Calculated properties

r2SCAN+rVV10 predicts that an AgYTe2(001)/ScTaO4(010) junction has an ideal work of separation (W_sep) of 0.80 J m⁻², a shortest interfacial contact distance of 2.34 Å and an interface dipole of 0.53 eV. r2SCAN+rVV10 gives the Sb(0001)/HfGeO4(112) interface (remark: this method failed a lab check: a work of adhesion's change between two substrates) a separation work of 0.60 J m⁻², an interfacial work of adhesion (bounded above by 2γ of the metal) of 0.60 J m⁻² and an equilibrium wetting angle θeq of 7 degrees. r2SCAN+rVV10 gives I41md NbP(101) on Imma BaPbO3(001) (remark: this method failed a lab check: work of separation) an ideal work of separation (W_sep) of 4.24 J m⁻². r2SCAN+rVV10 predicts that a Rb2SnCl6(111)/CaCrO4(100) junction has an ideal work of separation (W_sep) of 0.41 J m⁻², a shortest interfacial contact distance of 2.79 Å and an interface dipole of -0.68 eV. r2SCAN+rVV10 predicts that Fm-3m Na2O(111) on R-3m RbHoO2(10-14) has an ideal work of separation (W_sep) of 0.588 J m⁻², a shortest interfacial contact distance of 2.23 Å and an interface dipole of -0.561 eV. r2SCAN+rVV10 gives a Co2B(211)/KLaO2(10-14) junction (remark: this method failed a lab check: work of separation) an ideal work of separation (W_sep) of 1.33 J m⁻². r2SCAN+rVV10 predicts that Pm-3m ZrRh3(110) on P-4m2 AlGaAs2(100) [zincblende (110)] (remark: this method failed a lab check: work of separation) has an ideal work of separation (W_sep) of 3.38 J m⁻². r2SCAN+rVV10 gives a Bi4Se3(0001)/MgF2(100) junction (remark: this method failed a lab check: work of separation) an ideal work of separation (W_sep) of 0.19 J m⁻². r2SCAN+rVV10 predicts that a Te(10-10)/Dy2O2Te(103) junction has an ideal work of separation (W_sep) of 0.493 J m⁻², a shortest interfacial contact distance of 2.69 Å and an interface dipole of 0.384 eV. r2SCAN+rVV10 gives a cubic HfO2(110)/BaSnO3(110) junction an ideal work of separation (W_sep) of 2.21 J m⁻², a shortest interfacial contact distance of 2.03 Å and an interface dipole of -0.234 eV. r2SCAN+rVV10 predicts that a TmAu(110)/NiS(11-20) junction has an ideal work of separation (W_sep) of 2.73 J m⁻², a shortest interfacial contact distance of 2.59 Å and a contact potential difference (CPD) of -1.99 eV. r2SCAN+rVV10 predicts that Sb(0001) on TiSi2(111) (C49 structure) has a separation work of 0.74 J m⁻², an equilibrium wetting angle θeq of 0 degrees and an interfacial distance of 2.21 Å. r2SCAN+rVV10 predicts that the CoAl(110)/W2C(101) interface has a separation work of 3.87 J m⁻², an interfacial work of adhesion (bounded above by 2γ of the metal) of 3.87 J m⁻², an equilibrium wetting angle θeq of 63.4 degrees and an interfacial distance of 1.89 Å. r2SCAN+rVV10 predicts that an Ag(100)/HfPdSn(100) junction (remark: this method failed a lab check: work of separation) has an ideal work of separation (W_sep) of 2.12 J m⁻². r2SCAN+rVV10 gives P-3m1 MgCl2(0001) on F-43m CdTe(111)B, fit 2 an ideal work of separation (W_sep) of 0.205 J m⁻², a shortest interfacial contact distance of 2.78 Å and an interface dipole of -0.530 eV. r2SCAN+rVV10 predicts that a Pd16S7(110)/cubic GaN(110) junction (remark: this method failed a lab check: work of separation) has an ideal work of separation (W_sep) of 2.19 J m⁻².